First-principles data

Li4HfS4 (I-42m, No. 121) by r²SCAN => cell volume V 393.7 Å³, number of atoms in the cell 18, volume per atom 21.87 Å³
YBiO4 (P2_1/c, No. 14) by r²SCANh => cell volume V (Z = 4) 319.0 Å³
Rb4Sr2ZrNbO7N (P1, No. 1) by r²SCAN+rVV10 => cell volume V 270.9 Å³, number of atoms in the cell 16, volume per atom 16.93 Å³
Rb4CmF10 (P-1, No. 2) by r²SCAN => cell volume V (15 atoms) 296.2 Å³
indium monoiodide (InI) (Cmcm, No. 63) by MACE-MPA-0 (a learned potential that was trained on PBE), at its own relaxed structure and not DFT's => cell volume V 320.7 Å³, number of atoms in the cell 8
AlBAs2 (P-4m2, No. 115) by PET-OMAD-S (machine-learned potential) => cell volume V (4 atoms) 72.17 Å³
Cs2GeBrCl3 (Aem2, No. 39) by r²SCAN+rVV10 => cell volume V (28 atoms) 978.6 Å³
HgCdTe2 (Cm, No. 8) by r²SCAN+rVV10 => cell volume V 555.0 Å³, number of atoms in the cell 16
Ir2NiSi6 (Immm, No. 71) by DFT-LDA => cell volume V (18 atoms) 258.3 Å³, volume per atom 14.35 Å³
In2GeS (P-4m2, No. 115) by r²SCAN+rVV10 => cell volume V (Z = 1) 109.6 Å³, volume per atom 27.40 Å³
SrScAgTe3 (C2/m) by WC => cell volume V (24 atoms) 701.1 Å³, volume per atom 29.21 Å³
LiBSe2 (I-42d, No. 122) by r²SCAN+D3(BJ)-ATM+SOC => cell volume V (16 atoms) 280.2 Å³, volume per atom 17.52 Å³
TiMo3Ge8 (Pm, No. 6) by r²SCAN => cell volume V 191.3 Å³, number of formula units Z 1, volume per atom 15.94 Å³
NbMo (Cmmm, No. 65) by PET-OMat-S (machine-learned potential) => cell volume V (Z = 2) 67.69 Å³
La6Ag5Ga (Immm, No. 71) by r²SCAN => cell volume V (Z = 2) 664.1 Å³
AuBi2F12 (P-1, No. 2) by r²SCAN+D3(BJ) => cell volume V (Z = 1) 207.9 Å³, volume per atom 13.86 Å³
BaLaMgSbO6 (F-43m, No. 216) by r²SCAN => cell volume V 519.2 Å³, number of atoms in the cell 40
TlIn4I4Br (Immm, No. 71) by r²SCAN => cell volume V 827.5 Å³, number of formula units Z 2
Li2MnSi2O6 (C2/c, No. 15) by PBE+U => cell volume V 546.5 Å³, number of atoms in the cell 44
Ba2PdInO6 (Fm-3m) by r²SCAN => cell volume V 556.8 Å³, number of formula units Z 4, volume per atom 13.92 Å³
C14N2H6SeS (P1, No. 1) by r²SCAN+D3(BJ) => cell volume V 272.6 Å³, number of formula units Z 1
NbTiV2O8 (Pm, No. 6) by MACE-MPA-0 (machine-learned potential) => cell volume V 134.0 Å³, number of atoms in the cell 12
caesium tetraiodomercurate (Cs2HgI4) (P2_1/m, No. 11) by GGA-PBE => cell volume V 757.5 Å³, number of atoms in the cell 14
AlIn3Ga2Sb6 (P1, No. 1) by PET-OMAD-S (machine-learned potential) => cell volume V 378.0 Å³, number of atoms in the cell 12
GaAl4As5 (I-4m2, No. 119) by GGA-PBEsol => cell volume V 456.2 Å³, number of formula units Z 2, volume per atom 22.81 Å³
SrLuCuS3 (Cmcm, No. 63) by GGA-PBEsol => cell volume V (Z = 4) 487.6 Å³
C14 TaCo2 (P63/mmc) by EAM (force field) => cell volume V (12 atoms) 156.2 Å³
Ni6Cu2SnPb11 (Pm, No. 6) by GGA-PBEsol => cell volume V (20 atoms) 420.7 Å³, volume per atom 21.04 Å³
K2TaNbO6 (P4/mmm, No. 123) by WC => cell volume V (10 atoms) 126.9 Å³
InGa7Sb8 (F-43m) by r²SCAN+rVV10 => cell volume V (64 atoms) 1869 Å³
LuInS3 (P6_3mc, No. 186) by r²SCAN+rVV10 => cell volume V 246.0 Å³, number of atoms in the cell 10
KNaTe5 (Cmcm, No. 63) by r²SCAN+rVV10 => cell volume V 976.4 Å³, number of atoms in the cell 28